Simulation summary

Formula & Space group & Case & Theory & Volume [Å³/atom] \\
\hline
Ac₃GeS₂ & Immm & - & DFT (r2SCAN) & 30.9 \\
CuAs3O8 & C2/m & - & DFT (PBEsol) & 12.7 \\
MgSnSe₂ & R3̄m & - & DFT (LDA) & 23.5 \\
Y₃Ru₂Ni & P4/mmm & +1% biaxial strain parallel to (110) & SevenNet-0 (machine-learned potential) & 19.9 \\